r²SCAN gives Ba2AgIn2 in C2/m, #12 a DOS at the Fermi level of 0.78 per eV per atom.

r²SCAN predicts that Zr2Au6Al in C2/m, #12 has a DOS at the Fermi level of 0.27 per eV per atom.